Q: What does r2SCAN+rVV10 give for LaRuSb2 in #129?
A: The E_above_hull is 63 meV atom⁻¹, the energy of cohesion is 4.94 eV atom⁻¹, the DOS at E_F is 0.43 per eV per atom, the band-structure Sommerfeld coefficient γ_band is 4.00 mJ/(mol K²), the crystal density is 8.02 g/cc and the formation enthalpy with spin-orbit coupling is -0.808 eV atom⁻¹.

Q: What does r2SCAN meta-GGA give for AuSn3 in #139?
A: The E_above_hull is 83 meV atom⁻¹, the energy of cohesion is 3.29 eV atom⁻¹, the DOS at E_F is 0.34 per eV per atom, the band-structure Sommerfeld coefficient γ_band is 3.24 mJ/(mol K²), the crystal density is 8.90 g/cc and the formation enthalpy with spin-orbit coupling is 0.005 eV atom⁻¹.

Q: What does r2SCAN meta-GGA give for Ga2InPd9 in #123?
A: The E_above_hull is 54 meV atom⁻¹, the energy of cohesion is 4.20 eV atom⁻¹, the DOS at E_F is 0.78 per eV per atom, the band-structure Sommerfeld coefficient γ_band is 22.0 mJ/(mol K²) and the crystal density is 11.1 g/cc.

Task: estimate the r2SCAN meta-GGA result for Ba5CaAu4 in C2/m.
Answer: E_above_hull 57 meV atom⁻¹, energy of cohesion 3.21 eV atom⁻¹, DOS at E_F 0.65 per eV per atom, band-structure Sommerfeld coefficient γ_band 15.4 mJ/(mol K²), crystal density 6.03 g/cc and formation enthalpy with spin-orbit coupling -0.612 eV atom⁻¹

Q: What does r2SCAN meta-GGA give for AgAlGaZr in #47?
A: The E_above_hull is 82 meV atom⁻¹, the energy of cohesion is 4.15 eV atom⁻¹, the DOS at E_F is 0.33 per eV per atom, the band-structure Sommerfeld coefficient γ_band is 3.08 mJ/(mol K²) and the crystal density is 7.00 g/cc.

Q: What does r2SCAN meta-GGA give for Cr14MnV in #65?
A: The E_above_hull is 19 meV atom⁻¹, the energy of cohesion is 3.55 eV atom⁻¹, the DOS at E_F is 0.17 per eV per atom, the band-structure Sommerfeld coefficient γ_band is 6.6 mJ/(mol K²) and the crystal density is 6.64 g/cc.

Q: What does r2SCAN meta-GGA give for Cr2VTe4 in Cm?
A: The E_above_hull is 21 meV atom⁻¹, the energy of cohesion is 3.45 eV atom⁻¹, the DOS at E_F is 0.39 per eV per atom, the band-structure Sommerfeld coefficient γ_band is 6.44 mJ/(mol K²), the crystal density is 6.34 g/cc and the formation enthalpy with spin-orbit coupling is -0.487 eV atom⁻¹.

Q: What does r2SCAN meta-GGA give for CaCu5In7 in #44?
A: The E_above_hull is 60 meV atom⁻¹, the energy of cohesion is 3.07 eV atom⁻¹, the DOS at E_F is 0.29 per eV per atom, the band-structure Sommerfeld coefficient γ_band is 8.8 mJ/(mol K²) and the crystal density is 7.90 g/cc.

Q: What does r2SCAN+rVV10 give for AgBi6S9 in #12?
A: The E_above_hull is 46 meV atom⁻¹, the energy of cohesion is 3.26 eV atom⁻¹, the DOS at E_F is 0.13 per eV per atom, the band-structure Sommerfeld coefficient γ_band is 4.8 mJ/(mol K²), the crystal density is 6.83 g/cc and the formation enthalpy with spin-orbit coupling is -0.290 eV atom⁻¹.

Q: What does r2SCAN meta-GGA give for InNiPt2 in #123?
A: The E_above_hull is 40 meV atom⁻¹, the energy of cohesion is 4.97 eV atom⁻¹, the DOS at E_F is 0.52 per eV per atom, the band-structure Sommerfeld coefficient γ_band is 4.88 mJ/(mol K²), the crystal density is 15.43 g/cc and the formation enthalpy with spin-orbit coupling is -0.339 eV atom⁻¹.

Task: estimate the r2SCAN meta-GGA result for Au3LaSn2 in #71.
Answer: E_above_hull 39 meV atom⁻¹, energy of cohesion 3.99 eV atom⁻¹, DOS at E_F 0.33 per eV per atom, band-structure Sommerfeld coefficient γ_band 4.68 mJ/(mol K²), crystal density 11.38 g/cc and formation enthalpy with spin-orbit coupling -0.543 eV atom⁻¹

Q: What does r2SCAN meta-GGA give for GaTa6W5 in #71?
A: The E_above_hull is 57 meV atom⁻¹, the energy of cohesion is 7.64 eV atom⁻¹, the DOS at E_F is 0.61 per eV per atom, the band-structure Sommerfeld coefficient γ_band is 17.4 mJ/(mol K²), the crystal density is 17.11 g/cc and the formation enthalpy with spin-orbit coupling is -0.107 eV atom⁻¹.

Task: estimate the r2SCAN+rVV10 result for Bi3Cs2 in #69.
Answer: E_above_hull 18 meV atom⁻¹, energy of cohesion 2.27 eV atom⁻¹, DOS at E_F 0.05 per eV per atom, band-structure Sommerfeld coefficient γ_band 0.60 mJ/(mol K²), crystal density 6.41 g/cc and formation enthalpy with spin-orbit coupling -0.465 eV atom⁻¹

Task: estimate the r2SCAN+rVV10 result for CdHg2Se3 in #9.
Answer: E_above_hull 20 meV atom⁻¹, energy of cohesion 2.21 eV atom⁻¹, DOS at E_F 0.004 per eV per atom, band-structure Sommerfeld coefficient γ_band 0.054 mJ/(mol K²), crystal density 7.21 g/cc and formation enthalpy with spin-orbit coupling -0.399 eV atom⁻¹

Q: What does r2SCAN+rVV10 give for K2PaTe4Ti in #10?
A: The E_above_hull is 37 meV atom⁻¹, the energy of cohesion is 4.08 eV atom⁻¹, the DOS at E_F is 0.03 per eV per atom, the band-structure Sommerfeld coefficient γ_band is 0.56 mJ/(mol K²), the crystal density is 5.47 g/cc and the formation enthalpy with spin-orbit coupling is -1.123 eV atom⁻¹.

Q: What does r2SCAN meta-GGA give for Ge2La4Mg in #9?
A: The E_above_hull is 112 meV atom⁻¹, the energy of cohesion is 4.17 eV atom⁻¹, the DOS at E_F is 0.76 per eV per atom, the band-structure Sommerfeld coefficient γ_band is 12.60 mJ/(mol K²) and the crystal density is 5.68 g/cc.

Q: What does r2SCAN+U give for Cu2MnO6Te in #146?
A: The E_above_hull is 69 meV atom⁻¹, the DOS at E_F is 0.12 per eV per atom, the band-structure Sommerfeld coefficient γ_band is 2.9 mJ/(mol K²), the crystal density is 6.15 g/cc and the formation enthalpy with spin-orbit coupling is -1.187 eV atom⁻¹.

Task: estimate the r2SCAN meta-GGA result for Mg3Sc in #221.
Answer: E_above_hull 0.0 meV atom⁻¹, energy of cohesion 2.32 eV atom⁻¹, DOS at E_F 0.97 per eV per atom, band-structure Sommerfeld coefficient γ_band 9.16 mJ/(mol K²) and crystal density 2.14 g/cc

Task: estimate the r2SCAN meta-GGA result for Rh3Ir7 in C2/m.
Answer: E_above_hull 10 meV atom⁻¹, energy of cohesion 6.63 eV atom⁻¹, DOS at E_F 0.96 per eV per atom, band-structure Sommerfeld coefficient γ_band 22.7 mJ/(mol K²), crystal density 19.55 g/cc and formation enthalpy with spin-orbit coupling -0.029 eV atom⁻¹

Task: estimate the r2SCAN meta-GGA result for Ag4LaSn in #216.
Answer: E_above_hull 133 meV atom⁻¹, energy of cohesion 3.34 eV atom⁻¹, DOS at E_F 0.45 per eV per atom, band-structure Sommerfeld coefficient γ_band 6.36 mJ/(mol K²), crystal density 8.85 g/cc and formation enthalpy with spin-orbit coupling -0.229 eV atom⁻¹

Q: What does r2SCAN meta-GGA give for LiNi6Si6 in #191?
A: The E_above_hull is 8 meV atom⁻¹, the energy of cohesion is 4.89 eV atom⁻¹, the DOS at E_F is 0.22 per eV per atom, the band-structure Sommerfeld coefficient γ_band is 6.8 mJ/(mol K²) and the crystal density is 5.75 g/cc.
Measurements on it find a density of 5.5 g/cm³.

Q: What does r2SCAN meta-GGA give for CaIr5P2 in #71?
A: The E_above_hull is 58 meV atom⁻¹, the energy of cohesion is 6.15 eV atom⁻¹, the DOS at E_F is 0.49 per eV per atom, the band-structure Sommerfeld coefficient γ_band is 9.28 mJ/(mol K²), the crystal density is 14.24 g/cc and the formation enthalpy with spin-orbit coupling is -0.569 eV atom⁻¹.

Q: What does r2SCAN meta-GGA give for Ge2InPd7 in #139?
A: The E_above_hull is 15 meV atom⁻¹, the energy of cohesion is 4.39 eV atom⁻¹, the DOS at E_F is 0.30 per eV per atom, the band-structure Sommerfeld coefficient γ_band is 7.0 mJ/(mol K²) and the crystal density is 10.31 g/cc.

Q: What does r2SCAN meta-GGA give for CoGe2MnYb in #119?
A: The E_above_hull is 24 meV atom⁻¹, the energy of cohesion is 4.04 eV atom⁻¹, the DOS at E_F is 0.67 per eV per atom, the band-structure Sommerfeld coefficient γ_band is 7.85 mJ/(mol K²), the crystal density is 8.58 g/cc and the formation enthalpy with spin-orbit coupling is -0.497 eV atom⁻¹.

Task: estimate the r2SCAN+U result for F3Mn in #221.
Answer: E_above_hull 23 meV atom⁻¹, DOS at E_F 0.13 per eV per atom, band-structure Sommerfeld coefficient γ_band 1.20 mJ/(mol K²) and crystal density 3.29 g/cc
When F3Mn (triclinic, distorted rhombohedral, P-1) is measured, the density is 3.66 g/cm³ (powder, X-ray diffraction).

Q: What does r2SCAN meta-GGA give for Ti2NbFe9 in R-3m?
A: The E_above_hull is 83 meV atom⁻¹, the energy of cohesion is 4.85 eV atom⁻¹, the DOS at E_F is 0.56 per eV per atom, the band-structure Sommerfeld coefficient γ_band is 15.7 mJ/(mol K²) and the crystal density is 7.27 g/cc.

Task: estimate the r2SCAN meta-GGA result for Y3Co in C2/m.
Answer: E_above_hull 12 meV atom⁻¹, energy of cohesion 4.32 eV atom⁻¹, DOS at E_F 0.73 per eV per atom, band-structure Sommerfeld coefficient γ_band 6.88 mJ/(mol K²) and crystal density 5.00 g/cc

Q: What does r2SCAN meta-GGA give for MoNb in #65?
A: The E_above_hull is 49 meV atom⁻¹, the energy of cohesion is 6.11 eV atom⁻¹, the DOS at E_F is 0.59 per eV per atom, the band-structure Sommerfeld coefficient γ_band is 2.80 mJ/(mol K²) and the crystal density is 9.41 g/cc.
As measured, Nb0.5Mo0.5 (alloy, bcc, Im-3m) has a Sommerfeld coefficient of 2.01 mJ/(mol K²).

Task: estimate the r2SCAN meta-GGA result for Lu2Rh3Cd in P-3m1.
Answer: E_above_hull 0.0 meV atom⁻¹, energy of cohesion 5.16 eV atom⁻¹, DOS at E_F 0.19 per eV per atom, band-structure Sommerfeld coefficient γ_band 2.76 mJ/(mol K²) and crystal density 12.15 g/cc

Q: What does r2SCAN meta-GGA give for AlIn5Zr6 in #71?
A: The E_above_hull is 16 meV atom⁻¹, the energy of cohesion is 4.58 eV atom⁻¹, the DOS at E_F is 0.56 per eV per atom, the band-structure Sommerfeld coefficient γ_band is 15.8 mJ/(mol K²) and the crystal density is 7.39 g/cc.

Q: What does r2SCAN meta-GGA give for BiCs2Cu3F12 in #166?
A: The E_above_hull is 29 meV atom⁻¹, the energy of cohesion is 3.72 eV atom⁻¹, the DOS at E_F is 0.10 per eV per atom, the band-structure Sommerfeld coefficient γ_band is 4.1 mJ/(mol K²), the crystal density is 5.13 g/cc and the formation enthalpy with spin-orbit coupling is -2.247 eV atom⁻¹.

Q: What does r2SCAN meta-GGA give for Cr2Hf4In5 in #10?
A: The E_above_hull is 88 meV atom⁻¹, the energy of cohesion is 4.16 eV atom⁻¹, the DOS at E_F is 0.35 per eV per atom, the band-structure Sommerfeld coefficient γ_band is 9.1 mJ/(mol K²), the crystal density is 10.08 g/cc and the formation enthalpy with spin-orbit coupling is -0.125 eV atom⁻¹.